formula & symmetry & functional & result \\
\hline
NbPdPt & Imm2, No. 44 & r2SCAN & states at the Fermi level per eV per atom of its element (Nb 4d) 0.91; states at the Fermi level per eV per atom of its element (Pd 4d) 0.26; states at the Fermi level per eV per atom of its element (Pt 5d) 0.29 \\
SrNiZn₃ & Cmcm, No. 63 & r2SCAN & states at the Fermi level per eV per atom of its element (Sr 4d) 0.79; states at the Fermi level per eV per atom of its element (Ni 3d) 0.50; states at the Fermi level per eV per atom of its element (Zn 3d) 0.009 \\
CaRu₂AsP & I4mm, No. 107 & r2SCAN & states at the Fermi level per eV per atom of its element (Ca 3d) 0.14; states at the Fermi level per eV per atom of its element (Ru 4d) 0.33; states at the Fermi level per eV per atom of its element (As 4s) 0.027; states at the Fermi level per eV per atom of its element (As 4p) 0.15; states at the Fermi level per eV per atom of its element (P 3p) 0.12 \\
Fr₂PuO₅ & P4/mmm, No. 123 & r2SCAN+U & states at the Fermi level per eV per atom of its element (Pu 6d) 0.017; states at the Fermi level per eV per atom of its element (Pu 5f) 0.43; states at the Fermi level per eV per atom of its element (O 2p) 0.60 \\
SrCaAgIn & F-43m & r2SCAN & states at the Fermi level per eV per atom of its element (Sr 4d) 0.63; states at the Fermi level per eV per atom of its element (Ca 3d) 0.41; states at the Fermi level per eV per atom of its element (Ag 4d) 0.071; states at the Fermi level per eV per atom of its element (In 5s) 0.013; states at the Fermi level per eV per atom of its element (In 5p) 1.37 \\
Hf₂ZrZnN & Cmcm, No. 63 & r2SCAN & states at the Fermi level per eV per atom of its element (Hf 5d) 1.02; states at the Fermi level per eV per atom of its element (Zr 4d) 0.72; states at the Fermi level per eV per atom of its element (Zn 3d) 0.035; states at the Fermi level per eV per atom of its element (N 2p) 0.046 \\
IrGaAl4 & I41/amd & r2SCAN & states at the Fermi level per eV per atom of its element (Ir 5d) 0.23; states at the Fermi level per eV per atom of its element (Ga 4s) 0.023; states at the Fermi level per eV per atom of its element (Ga 4p) 0.36; states at the Fermi level per eV per atom of its element (Al 3p) 0.24 \\
SrIr₂Ga₂ & P4/nmm, No. 129 & r2SCAN & states at the Fermi level per eV per atom of its element (Sr 4d) 0.19; states at the Fermi level per eV per atom of its element (Ir 5d) 0.36; states at the Fermi level per eV per atom of its element (Ga 4s) 0.049; states at the Fermi level per eV per atom of its element (Ga 4p) 0.28 \\
UMnAl₂ & Cmcm, No. 63 & r2SCAN & states at the Fermi level per eV per atom of its element (U 6d) 0.47; states at the Fermi level per eV per atom of its element (U 5f) 2.25; states at the Fermi level per eV per atom of its element (Mn 3d) 0.33; states at the Fermi level per eV per atom of its element (Al 3p) 0.14 \\
Ca₂Ni₄Ge₃ & Cmce, No. 64 & r2SCAN & states at the Fermi level per eV per atom of its element (Ca 3d) 0.27; states at the Fermi level per eV per atom of its element (Ni 3d) 0.63; states at the Fermi level per eV per atom of its element (Ge 4s) 0.056; states at the Fermi level per eV per atom of its element (Ge 4p) 0.41 \\
Sc₄RhAgGa₂ & R3̄m, No. 166 & r2SCAN & states at the Fermi level per eV per atom of its element (Sc 3d) 0.62; states at the Fermi level per eV per atom of its element (Rh 4d) 0.55; states at the Fermi level per eV per atom of its element (Ag 4d) 0.098; states at the Fermi level per eV per atom of its element (Ga 4s) 0.026; states at the Fermi level per eV per atom of its element (Ga 4p) 0.41 \\
Rh₃Zn₃Sb & R3̄m, No. 166 & r2SCAN & states at the Fermi level per eV per atom of its element (Rh 4d) 0.67; states at the Fermi level per eV per atom of its element (Zn 3d) 0.007; states at the Fermi level per eV per atom of its element (Sb 5s) 0.064; states at the Fermi level per eV per atom of its element (Sb 5p) 0.39 \\
Mn2Rh3Zn & Cmmm & r2SCAN & states at the Fermi level per eV per atom of its element (Mn 3d) 0.38; states at the Fermi level per eV per atom of its element (Rh 4d) 0.79; states at the Fermi level per eV per atom of its element (Zn 3d) 0.018 \\
Ag5F2 & C2/m & r2SCAN & states at the Fermi level per eV per atom of its element (Ag 4d) 0.043; states at the Fermi level per eV per atom of its element (F 2p) 0.056 \\
Sc₄Ni₂PtZn & R3̄m, No. 166 & r2SCAN & states at the Fermi level per eV per atom of its element (Sc 3d) 0.54; states at the Fermi level per eV per atom of its element (Ni 3d) 0.52; states at the Fermi level per eV per atom of its element (Pt 5d) 0.19; states at the Fermi level per eV per atom of its element (Zn 3d) 0.011 \\
Mg₁₃Ir & C2/m, No. 12 & r2SCAN & states at the Fermi level per eV per atom of its element (Ir 5d) 0.30 \\
SrCu2Zn10 & Fmmm & r2SCAN & states at the Fermi level per eV per atom of its element (Sr 4d) 1.20; states at the Fermi level per eV per atom of its element (Cu 3d) 0.13; states at the Fermi level per eV per atom of its element (Zn 3d) 0.008 \\
ordered PtTe₁.₅S₀.₅ & C2/m, No. 12 & r2SCAN+rVV10 & states at the Fermi level per eV per atom of its element (Pt 5d) 0.11; states at the Fermi level per eV per atom of its element (Te 5s) 0.005; states at the Fermi level per eV per atom of its element (Te 5p) 0.24; states at the Fermi level per eV per atom of its element (S 3p) 0.16 \\
Hf2Ru3Si4 & C2/c & r2SCAN & states at the Fermi level per eV per atom of its element (Hf 5d) 0.50; states at the Fermi level per eV per atom of its element (Ru 4d) 0.49; states at the Fermi level per eV per atom of its element (Si 3p) 0.11 \\
LaPtInGa₂ & P4/nmm, No. 129 & r2SCAN & states at the Fermi level per eV per atom of its element (La 5d) 0.61; states at the Fermi level per eV per atom of its element (La 4f) 0.087; states at the Fermi level per eV per atom of its element (Pt 5d) 0.19; states at the Fermi level per eV per atom of its element (In 5s) 0.081; states at the Fermi level per eV per atom of its element (In 5p) 0.18; states at the Fermi level per eV per atom of its element (Ga 4s) 0.046 \\
Cu₅Zn₅Ga₂ & R3̄m, No. 166 & r2SCAN & states at the Fermi level per eV per atom of its element (Cu 3d) 0.064; states at the Fermi level per eV per atom of its element (Zn 3d) 0.007; states at the Fermi level per eV per atom of its element (Ga 4s) 0.043; states at the Fermi level per eV per atom of its element (Ga 4p) 0.39 \\
Pd₇ZnP₂ & I4/mmm, No. 139 & r2SCAN & states at the Fermi level per eV per atom of its element (Pd 4d) 0.26; states at the Fermi level per eV per atom of its element (Zn 3d) 0.009; states at the Fermi level per eV per atom of its element (P 3p) 0.49 \\
CeGdGa2I2 & P3m1 & r2SCAN+rVV10 & states at the Fermi level per eV per atom of its element (I 5p) 0.012 \\
Mg₄PdAg₂In & R3̄m, No. 166 & r2SCAN & states at the Fermi level per eV per atom of its element (Pd 4d) 0.12; states at the Fermi level per eV per atom of its element (Ag 4d) 0.032; states at the Fermi level per eV per atom of its element (In 5s) 0.068; states at the Fermi level per eV per atom of its element (In 5p) 0.52 \\
Ti₄MnRu₃ & P4/mmm, No. 123 & r2SCAN & states at the Fermi level per eV per atom of its element (Ti 3d) 0.29; states at the Fermi level per eV per atom of its element (Mn 3d) 0.63; states at the Fermi level per eV per atom of its element (Ru 4d) 0.10 \\
YNiAl₂ & Cmcm, No. 63 & r2SCAN & states at the Fermi level per eV per atom of its element (Y 4d) 0.60; states at the Fermi level per eV per atom of its element (Ni 3d) 0.25; states at the Fermi level per eV per atom of its element (Al 3p) 0.26 \\
Ti₃Ni₄Ga₂ & P3̄m1, No. 164 & r2SCAN & states at the Fermi level per eV per atom of its element (Ti 3d) 0.91; states at the Fermi level per eV per atom of its element (Ni 3d) 0.65; states at the Fermi level per eV per atom of its element (Ga 4s) 0.020; states at the Fermi level per eV per atom of its element (Ga 4p) 0.27 \\
YMoB₃ & P2₁/m, No. 11 & r2SCAN & states at the Fermi level per eV per atom of its element (Y 4d) 0.27; states at the Fermi level per eV per atom of its element (Mo 4d) 0.50; states at the Fermi level per eV per atom of its element (B 2p) 0.067 \\
Mg₈PdZn₃ & P2, No. 3 & r2SCAN & states at the Fermi level per eV per atom of its element (Pd 4d) 0.12; states at the Fermi level per eV per atom of its element (Zn 3d) 0.006 \\
CaLa₄S₅ & I4/m, No. 87 & r2SCAN+rVV10 & states at the Fermi level per eV per atom of its element (Ca 3d) 0.24; states at the Fermi level per eV per atom of its element (La 5d) 0.74; states at the Fermi level per eV per atom of its element (La 4f) 0.16; states at the Fermi level per eV per atom of its element (S 3p) 0.053 \\
YNiPtGa & P6₃mc, No. 186 & r2SCAN & states at the Fermi level per eV per atom of its element (Y 4d) 0.59; states at the Fermi level per eV per atom of its element (Ni 3d) 0.45; states at the Fermi level per eV per atom of its element (Pt 5d) 0.20; states at the Fermi level per eV per atom of its element (Ga 4s) 0.040; states at the Fermi level per eV per atom of its element (Ga 4p) 0.67 \\
La₂Co₃Si₅ & Ibam, No. 72 & r2SCAN & states at the Fermi level per eV per atom of its element (La 5d) 0.47; states at the Fermi level per eV per atom of its element (La 4f) 0.078; states at the Fermi level per eV per atom of its element (Co 3d) 0.81; states at the Fermi level per eV per atom of its element (Si 3p) 0.25 \\